DFT results

[HSE06] LiCaZnO2F in P3m1: unit-cell volume = 76.44 Å³, number of atoms in the cell = 6
[r2SCAN+rVV10] Cs2SrCdBr6 in P-3m1: unit cell volume = 370.0 Å³, number of atoms in the cell = 10
[PET-OMat-S (machine-learned potential)] Ta7Co in I4/mmm: unit cell volume (16 atoms) = 277.0 Å³, volume per atom = 17.31 Å³
[r2SCAN+D3(BJ)] C2N2S3 in Pnma (remark: doubtful: it relaxed to a cell whose proportions differ from the given one's by over 8%): conventional cell volume = 526.7 Å³, number of formula units Z = 4, volume per atom = 18.81 Å³
[PBEsol] BaSr3Mg2Sb2As2 in Cm: conventional cell volume = 631.5 Å³, number of formula units Z = 2
[r2SCAN] AgPSe in Pnma: volume of the unit cell (12 atoms) = 273.5 Å³
[r2SCAN] BaSn(IO3)6 in R3: unit cell volume (hexagonal axes) = 1262 Å³, number of atoms in the cell = 78
[PBEsol] MgHfPtZn in P-42m: volume of the conventional unit cell (16 atoms) = 267.9 Å³